Calculated properties

Formula & Symmetry & Theory & Remark & Result \\
\hline
orthorhombic ZrTi2N4 & Cmcm & r2SCAN & - & magnetic moment 0.00 μB/formula unit \\
monoclinic Cu3O2(AsF6) & C2/m & r2SCAN+rVV10 & - & total magnetic moment 2.00 μB/formula unit \\
hexagonal YbCu5 & P6/mmm & r2SCAN & - & magnetic moment 0.00 μB/formula unit \\
cubic BaSrRu2O6 & Fm-3m & LDA & another spin order may be lower & magnetic moment 1.93 μB/formula unit \\
trigonal Na2MnTeO6 & P-31c & r2SCAN+rVV10 & - & total magnetic moment per formula unit 0.00 μB \\
tetragonal Co4Fe3Ni & P-4m2 & r2SCAN & another spin order may be lower & total magnetic moment 15.88 μB/formula unit \\
rhombohedral Cs3AgO & R-3 & r2SCAN & - & total magnetic moment per formula unit 0.00 μB \\
AuScTe3 & R-3m & r2SCAN+rVV10 & - & total spin moment 0.00 μB/formula unit \\
hexagonal Zr2Mn3Si & P6_3/mmc & PBEsol & the magnetic order is undecided & total spin moment 0.00 μB per formula unit \\
cubic NiPd3 & Pm-3m & r2SCAN & doubtful & net magnetic moment 2.11 μB per formula unit \\
monoclinic FeZn2O3 & C2/c & PBE+U & - & magnetic moment per formula unit 0.00 μB \\
rhombohedral Cu4InB6Se6 & R-3 & r2SCANh & - & magnetic moment 0.00 μB per formula unit \\